First-principles data

Q: What does r²SCAN with HSE06 band edges give for N on O's site in GaAlO3 in R32 (site 9e at 0.71 0 0.5, in the growth that favours it most) (remark: further charges may be stable)?
A: The defect formation energy at mid-gap is 2.45 eV.

Q: What does r²SCAN with HSE06 band edges give for Ho on Ag's site in BaAg2MgV2O8 in P-3 (in equilibrium with the phases into which the crystal would decompose) (remark: further charges may be stable)?
A: The defect formation energy at mid-gap is 2.97 eV.

Task: estimate the r²SCAN with HSE06 band edges result for Sb on Sn's site in Li2CdSnS4 in Pmn21 (in the growth that favours it most).
Answer: defect formation energy at mid-gap 0.29 eV

Q: What does r²SCAN with HSE06 band edges give for Y substituting for Sm in Sm(IO3)3 (samarium(III) iodate) in P21/c (assuming phase equilibrium with the bulk decomposition products) (remark: further charges may be stable)?
A: The defect formation energy at mid-gap is 0.05 eV.

Q: What does r²SCAN with HSE06 band edges give for K substituting for Cs in Mg3Cs4H10 in Cmce (8f (0, 0.05, 0.36), at equilibrium with the competing phases the host would decompose into)?
A: The defect formation energy at mid-gap is 0.17 eV.

Q: What does r²SCAN with HSE06 band edges give for the Pd vacancy in BiPdDy in F-43m (under the most favorable growth conditions for the defect)?
A: The defect formation energy at mid-gap is 0.47 eV.

Q: What does r²SCAN with HSE06 band edges give for Al substituting for Be in antifluorite diberyllium carbide (under the most favorable growth conditions for the defect)?
A: The defect formation energy at mid-gap is 1.58 eV.

Task: estimate the r²SCAN with HSE06 band edges result for S on O's site in monoclinic HfO2 in P21/c (site 4e at 0.43 0.17 0.66, in the growth that favours it most) (remark: further charges may be stable).
Answer: defect formation energy at mid-gap 2.17 eV

Task: estimate the r²SCAN with HSE06 band edges result for the S vacancy in FePS in P21/c (under the most favorable growth conditions for the defect).
Answer: defect formation energy at mid-gap 3.04 eV

Task: estimate the r²SCAN with HSE06 band edges result for Ge on the Al site in kyanite-type Al2GeO5 (Wyckoff position 2i (0.04, 0.32, 0.3), at the chemical potential limit that most favours the defect).
Answer: defect formation energy at mid-gap 0.16 eV

Task: estimate the r²SCAN+rVV10 with HSE06 band edges result for the O vacancy in C16H12K2O6 in P21/c (defect on 4e at 0.42, 0.24, 0.42, at the chemical potentials of the phases the host would decompose to) (remark: Its formation energy is below zero at every Fermi level, so either the crystal takes up this defect in bulk, or a competing phase that would limit it isn't listed).
Answer: defect formation energy at mid-gap -0.52 eV

Q: What does r²SCAN with HSE06 band edges give for Mg substituting for Na in Zn2NaRbP2 in P-3m1 (under the most favorable growth conditions for the defect) (remark: further charges may be stable)?
A: The defect formation energy at mid-gap is 0.74 eV.

Task: estimate the r²SCAN+rVV10 with HSE06 band edges result for O substituting for N in PtN2S2 in C2/m (assuming phase equilibrium with the bulk decomposition products).
Answer: defect formation energy at mid-gap 2.34 eV

Task: estimate the r²SCAN with HSE06 band edges result for N substituting for O in CaFe2O4-type strontium scandate (4c position, (x, y, z) = (0.29, 0.25, 0.84), growth chemical potentials minimizing the defect's E_form).
Answer: defect formation energy at mid-gap 1.61 eV

Task: estimate the r²SCAN with HSE06 band edges result for interstitial H in PrHo3S6 in P21/m (in the growth that favours it most).
Answer: defect formation energy at mid-gap 1.07 eV

Q: What does r²SCAN with HSE06 band edges give for Bi on the Cu site in CuBi2SbO6 in P21/c (under the most favorable growth conditions for the defect) (remark: further charges may be stable)?
A: The defect formation energy at mid-gap is 1.68 eV.

Task: estimate the r²SCAN+rVV10 with HSE06 band edges result for Nd substituting for Cu in Cu2BaGeSe4 in P3121 (under the most favorable growth conditions for the defect) (remark: further charges may be stable).
Answer: defect formation energy at mid-gap 2.87 eV

Task: estimate the r²SCAN with HSE06 band edges result for Cu on Be's site in LiBeP in P4/nmm (in the growth that favours it most).
Answer: defect formation energy at mid-gap -0.04 eV

Task: estimate the r²SCAN with HSE06 band edges result for Ge substituting for Sb in AlPd2Hf2Sb in I-42d (under the most favorable growth conditions for the defect).
Answer: defect formation energy at mid-gap 0.85 eV

Task: estimate the r²SCAN with HSE06 band edges result for Zn on Cu's site in CuZn2AlSe4 in I-42m (in the growth that favours it most).
Answer: defect formation energy at mid-gap 0.45 eV

Q: What does r²SCAN+rVV10 with HSE06 band edges give for Ni substituting for Al in ordered AlSb0.5As0.5 in I-42d (under the most favorable growth conditions for the defect)?
A: The defect formation energy at mid-gap is 2.08 eV.

Q: What does r²SCAN+rVV10 with HSE06 band edges give for Pb substituting for Bi in Bi2BaO4 in C2/m (Wyckoff position 4i (0.1, 0, 0.81), at the chemical potential limit that most favours the defect)?
A: The defect formation energy at mid-gap is 0.47 eV.

Q: What does r²SCAN with HSE06 band edges give for the Zn vacancy in ZnSiAsP in Cc (under the most favorable growth conditions for the defect) (remark: further charges may be stable)?
A: The defect formation energy at mid-gap is 1.50 eV.

Task: estimate the r²SCAN with HSE06 band edges result for P substituting for S in Ga2BiS4 in P4/nnc (under the most favorable growth conditions for the defect).
Answer: defect formation energy at mid-gap 0.75 eV

Task: estimate the r²SCAN with HSE06 band edges result for H in an interstitial position in NaYPO4F in C2/m (under the most favorable growth conditions for the defect).
Answer: defect formation energy at mid-gap 1.71 eV

Task: estimate the r²SCAN+rVV10 with HSE06 band edges result for Mg substituting for Sm in SmNaSe2 in R-3m (under the most favorable growth conditions for the defect).
Answer: defect formation energy at mid-gap 0.03 eV

Q: What does r²SCAN with HSE06 band edges give for the O vacancy in Nb3Bi7O18 in P1 (1a (0.31, 0.47, 0.93), allowed μi giving the lowest defect ΔHf) (remark: further charges may be stable)?
A: The defect formation energy at mid-gap is -0.27 eV.

Task: estimate the r²SCAN+rVV10 with HSE06 band edges result for Se on Cd's site in CdSe in P63mc (site 2a at 0 0 0, in the growth that favours it most) (remark: further charges may be stable).
Answer: defect formation energy at mid-gap 1.50 eV

Q: What does r²SCAN+rVV10 with HSE06 band edges give for Cl substituting for Se in In2BiSe4 in P4/nnc (under the most favorable growth conditions for the defect) (remark: further charges may be stable)?
A: The defect formation energy at mid-gap is 0.63 eV.

Task: estimate the r²SCAN+rVV10 with HSE06 band edges result for the Pd vacancy in PdBaTe in I41md (under the most favorable growth conditions for the defect) (remark: further charges may be stable).
Answer: defect formation energy at mid-gap 0.01 eV

Q: What does r²SCAN with HSE06 band edges give for the Ba vacancy in Ba2Si5N8 in Pmn21 (2a (0, 0.12, 0), allowed μi giving the lowest defect ΔHf) (remark: further charges may be stable)?
A: The defect formation energy at mid-gap is 1.65 eV.

Q: What does r²SCAN with HSE06 band edges give for As on Si's site in C40 CrSi2 in P6222 (in the growth that favours it most)?
A: The defect formation energy at mid-gap is 1.79 eV.